Simulation summary

- rhombohedral SrAg₈Te₆ in R-3, No. 148: r2SCAN+rVV10 field gradient Vzz (Sr) -0.25 ×10²¹ V/m², field gradient's asymmetry (Sr) 0.00, quadrupole coupling size (Sr) 1.82 MHz, highest NQR line (Sr) 0.303 MHz, field gradient Vzz (Te) -17.3 ×10²¹ V/m², field gradient's asymmetry (Te) 0.37